DFT results

| Formula | Space group | Theory | Remark | Result |
|---|---|---|---|---|
| CsNa₂LaCl₆ | R3, #146 | r²SCAN | - | cell volume V (hexagonal axes, Z = 3) 922.5 Å³; volume per atom 30.75 Å³ |
| Nd₂GeSe | P4/mmm, #123 | r2SCAN+rVV10 | - | cell volume V (Z = 1) 108.6 Å³ |
| AuAg₄Sb | P2/m, #10 | r²SCAN | - | cell volume V (Z = 1) 111.9 Å³ |
| AgMgGaSe₃ | Cc, #9 | r²SCAN | - | cell volume V (Z = 4) 609.1 Å³ |
| Li₂IrAl₂ | R-3m, #166 | r²SCAN | - | cell volume V (hexagonal axes, Z = 3) 214.9 Å³ |
| LuMoN₃ | Ama2, #40 | GGA-PBEsol | - | cell volume V (20 atoms) 275.7 Å³; volume per atom 13.78 Å³ |
| Al₂SeS | R3m, #160 | PBE+D3(BJ) | - | cell volume V (hexagonal axes) 549.5 Å³; number of formula units Z 6 |
| RbTmTe₄ | P4/nbm, #125 | r2SCAN+rVV10 | - | cell volume V 412.3 Å³; number of atoms in the cell 12 |
| Mo₂Ru₄AgAl | R-3m, #166 | HSE | - | cell volume V (hexagonal axes, 24 atoms) 341.6 Å³ |
| Ca2Cu2Cl | P63/mmc | r2SCAN+rVV10 | - | cell volume V (10 atoms) 224.6 Å³ |
| C₂HCsN₈ | Pc, #7 | r2SCAN+rVV10 | - | cell volume V (Z = 4) 640.3 Å³ |
| Sr₂PdGa₃ | P6₃/mmc, #194 | GGA-PBEsol | - | cell volume V 254.5 Å³; number of formula units Z 2 |
| alpha-zinc sulfate | - | r²SCAN | - | cell volume V (24 atoms) 274.1 Å³ |
| Sr₂CoO₃ | Immm, #71 | GGA-PBEsol | - | cell volume V (12 atoms) 165.9 Å³ |
| YAu4In | Cmmm | PET-OMat-S (machine-learned potential) | - | cell volume V (12 atoms) 257.0 Å³; volume per atom 21.41 Å³ |
| TlHgCl₃ | Pm-3m, #221 | r2SCAN+rVV10 | - | cell volume V (5 atoms) 141.7 Å³; volume per atom 28.34 Å³ |
| Mg₅Ni₃Zn₂ | Cmcm, #63 | r²SCAN | - | cell volume V (Z = 4) 648.4 Å³ |
| RuBrCl₂ | Ama2, #40 | r2SCAN+rVV10 | - | cell volume V 377.3 Å³; number of atoms in the cell 16; volume per atom 23.58 Å³ |
| BeO | P42/mnm | r²SCAN | - | cell volume V (Z = 4) 57.12 Å³; volume per atom 7.140 Å³ |
| NbV₂CrN₄ | Cmmm, #65 | r²SCAN | doubtful | cell volume V (Z = 2) 152.9 Å³; volume per atom 9.559 Å³ |
| La₂Ir₄ZnAs₃ | P-4m2, #115 | r²SCAN | - | cell volume V 184.7 Å³; number of formula units Z 1; volume per atom 18.47 Å³ |
| Y₂PTe | C2/m, #12 | vdW-DF3-opt1 | - | cell volume V (Z = 2) 201.3 Å³; volume per atom 25.17 Å³ |
| samarium oxyfluoride | Pnma, #62 | MACE-MPA-0+D3(BJ) (machine-learned potential) | - | cell volume V (Z = 4) 157.8 Å³; volume per atom 13.15 Å³ |
| uranium(IV) silicate | I4₁/a, #88 | GGA-PBEsol | - | cell volume V 269.2 Å³; number of formula units Z 4; volume per atom 11.22 Å³ |